{"compound": "anatase TiO₂", "system": "Nb_Ti-F_O", "method": "HSE06", "remark": "shallow levels aren't counted", "charge state with the lowest formation energy at every E_F in the gap [e]": 2}
{"compound": "CuAu-I ordered InGaAs2", "space_group": "P-4m2", "system": "Sn on In's site, an ordered alloy", "method": "HSE06", "remark": "shallow levels aren't counted", "charge state with the lowest formation energy at every E_F in the gap [e]": 1}
{"compound": "wurtzite ZnO", "space_group": "P6₃mc", "system": "Al_Zn-Al_Zn", "method": "HSE06", "remark": "shallow levels aren't counted", "charge state with the lowest formation energy at every E_F in the gap [e]": 2}
{"compound": "zinc-blende GaAs", "space_group": "F-43m", "system": "Mg on Ga's site next to S on As's site", "method": "HSE06", "remark": "shallow levels aren't counted", "charge state with the lowest formation energy at every E_F in the gap [e]": 0}